Calculated properties

When stannite Cu₂HgSiTe₄ (space group I-42m) is calculated with SevenNet-0 (machine-learned potential), the unit cell volume is 458.5 Å³, the number of atoms in the cell is 16 and the volume per atom is 28.66 Å³. When intermetallic Sc₅In₃ (space group I4/mmm) is calculated with GGA-PBEsol, the unit cell volume is 351.8 Å³ and the number of atoms in the cell is 16. We ran SCAN on PdCu4Sn (space group F-43m) and found that its volume of the unit cell (24 atoms) is 322.3 Å³ and its volume per atom is 13.43 Å³. We ran CHGNet 0.3.0 (machine-learned potential) on intermetallic La₂Pd₄Pt₂Al (space group C2/m) and found that its unit cell volume is 349.5 Å³ and its number of atoms in the cell is 18. We ran GGA-PBE on intermetallic Zr₂V₂WRe (space group C2/m) and found that its cell volume is 208.9 Å³ and its number of formula units Z is 2. We ran r²SCAN on CdPt₅P (cadmium platinum phosphide) (space group P4/mmm) and found that its conventional cell volume (Z = 1) is 109.9 Å³ and its volume per atom is 15.71 Å³. We ran r²SCAN on Ra₂Ba₃SrSe₆ (radium barium strontium selenide) (space group Cm) and found that its unit cell volume is 883.5 Å³, its number of formula units Z is 2 and its volume per atom is 36.81 Å³. When Tl3AsS3 (space group R3m) is calculated with r2SCAN+rVV10, the volume of the unit cell (hexagonal axes, Z = 3) is 554.4 Å³ and the volume per atom is 26.40 Å³. When orthorhombic SrCeO₃ is calculated with r²SCAN, the unit-cell volume is 318.8 Å³ and the number of atoms in the cell is 20. When Mg2HfPt3 (space group P-3m1) is calculated with SevenNet-l3i5 (machine-learned potential), the cell volume is 206.2 Å³, the number of formula units Z is 2 and the volume per atom is 17.18 Å³. When Pd₈TeSe (space group C2) is calculated with r²SCAN, the unit cell volume is 321.6 Å³ and the number of formula units Z is 2. When Ti₆C₂O (space group P4₂/mnm) is calculated with r²SCAN, the cell volume V (Z = 2) is 229.7 Å³. When Sr2Ti2O5 (space group P4/mmm) is calculated with PBEsol+U, the cell volume V is 118.4 Å³ and the number of formula units Z is 1. We ran LAK on intermetallic IrCuAl₂ (space group P4/mmm) and found that its unit cell volume is 53.64 Å³, its number of atoms in the cell is 4 and its volume per atom is 13.41 Å³. We ran r2SCAN+rVV10 on NdCuTe₂ (neodymium copper telluride) (space group P2₁/c) and found that its unit-cell volume is 431.4 Å³ and its number of atoms in the cell is 16. We ran HSE06+D3 on O₂ClF (space group Cc) (remark: doubtful: two programs disagree under rev-vdW-DF2) and found that its unit cell volume is 269.1 Å³ and its number of formula units Z is 4. We ran r2SCAN+D3(BJ) on Zn₂SnSe₄ (zinc tin selenide) (space group I-42m) and found that its cell volume (14 atoms) is 352.6 Å³. When PtAlO₄ (platinum aluminum oxide) (space group I4₁md) is calculated with PBE0, the conventional cell volume (24 atoms) is 234.0 Å³. When intermetallic TiPd₂In (space group Fm-3m) is calculated with HISS, the volume of the unit cell is 259.8 Å³ and the number of formula units Z is 4. When Y₅N (yttrium nitride) (space group R-3m) is calculated with GGA-PBEsol, the volume of the unit cell (hexagonal axes, Z = 3) is 460.2 Å³. When 4H-GeC is calculated with DFT-LDA, the cell volume is 91.43 Å³ and the number of formula units Z is 4. We ran r2SCANh on Mg₇Hg₈GeSi₁₆As₃₂ (space group I-4) and found that its volume of the conventional unit cell (Z = 2) is 3021 Å³. We ran r²SCAN on Na3Y2AcS6 (space group C2/m) and found that its unit-cell volume (24 atoms) is 583.2 Å³. We ran MS0 on TiVO₄ (titanium vanadium oxide) (space group I-4m2) and found that its unit-cell volume is 134.0 Å³ and its number of atoms in the cell is 12. When intermetallic Ag₂NiSn (space group P4/nmm) is calculated with GGA-PBEsol, the volume of the conventional unit cell (8 atoms) is 129.1 Å³. When Sr₂NH (space group R-3m) is calculated with vdW-DF-cx, the unit cell volume (hexagonal axes) is 233.2 Å³ and the number of formula units Z is 3. We ran GGA-PBE on YScInN3 (space group P3m1) and found that its cell volume (Z = 1) is 78.41 Å³. When CdSe (space group Fm-3m) is calculated with GGA-PBE, the unit cell volume is 188.0 Å³ and the number of formula units Z is 4. We ran optB88-vdW on ZrTaSnTe₆ (zirconium tantalum tin telluride) (space group Cm) and found that its volume of the unit cell (18 atoms) is 582.3 Å³. We ran r²SCAN on Zr₂Pd₃PtSi₄ (zirconium palladium platinum silicide) (space group C222) and found that its volume of the conventional unit cell is 317.7 Å³, its number of formula units Z is 2 and its volume per atom is 15.88 Å³. We ran HSE on Ba2Cu3O4Cl2 (space group I4/mmm) and found that its unit cell volume is 429.9 Å³ and its number of atoms in the cell is 22. We ran r²SCAN on Sc₂WFe₅B₂ (scandium tungsten iron boride) (space group P4/mbm) and found that its unit-cell volume (20 atoms) is 244.6 Å³ and its volume per atom is 12.23 Å³.